DFT results

With DFT (PBEsol), we obtain for BaZnF4 in Cmc21 a unit cell volume of 355.4 Å³, a number of atoms in the cell of 24 and a volume per atom of 14.81 Å³.
With r2SCAN meta-GGA, we obtain for Mn₃S₄ in I4₁/amd a unit cell volume (Z = 4) of 532.3 Å³ and a volume per atom of 19.01 Å³.
With r2SCAN meta-GGA, we obtain for Be₄BP in Pnma a unit cell volume of 236.4 Å³ and a number of formula units Z of 4.
Calculations on CuAu-I ordered InGaAs2 in P-4m2 with PET-OMat-S (machine-learned potential) yield a unit cell volume of 106.8 Å³ and a number of formula units Z of 1.
Calculations on CdMgS₂ in P3m1 with r²SCAN+rVV10 yield a unit cell volume of 95.08 Å³ and a number of formula units Z of 1.
Calculations on B1 strontium sulfide with BLYP yield a unit cell volume of 231.8 Å³, a number of atoms in the cell of 8 and a volume per atom of 28.98 Å³.
With r2SCAN meta-GGA, we obtain for Al₂GaBN₄ in P3m1 a unit cell volume (8 atoms) of 76.62 Å³ and a volume per atom of 9.577 Å³.
Calculations on CdSnGe2O6 in C2/c with DFT (PBEsol) yield a unit cell volume of 560.5 Å³ and a number of atoms in the cell of 40.